Crystal; Symmetry; Functional; Remark; Total magnetic moment per formula unit [μB]
Gd3AuO6; P-1, triclinic; DFT (r2SCAN); -; 0.00
CsCl-type TiRe; -; DFT (PBEsol); -; 0.00
Zr6C5O; C2/m, monoclinic; DFT (r2SCAN); -; 0.00
VNBr2; C2/m; r²SCAN+rVV10; -; 0.00
LiPrO2; P2_1/c, monoclinic; HLE17; other calculations of this phase find no net moment; 2.0
Co3NiCu3; Fmm2, orthorhombic; DFT (PBEsol); another spin order may be lower; 5.16
NbMn4Pb; F-43m, cubic; DFT (PBEsol); another spin order may be lower; 3.80
Mn3CoPt12; P4/mmm, tetragonal; DFT (r2SCAN); -; 17.22
Fe2NiPd; Pmma, orthorhombic; DFT (r2SCAN); -; 6.79
V3ZrS5Te3; P3m1, trigonal; DFT-LDA; another spin order may be lower; 3.01
BiScGe2Te6; R3, rhombohedral; r²SCAN+rVV10; -; 0.00
CrTiHfN3; Imm2, orthorhombic; optB88-vdW; another spin order may be lower; 2.11
K2PbO3; Cmc2_1, orthorhombic; DFT (r2SCAN); -; 0.00
NaPrS2; Fddd, orthorhombic; PBE0; another spin order may be lower; 2.0
Mn2FePtCu4; Pmm2, orthorhombic; DFT (PBEsol); another spin order may be lower; 10.21
double perovskite LiLa2RuO6; -; PBE+rVV10L; other calculations of this phase find no net moment; 3.00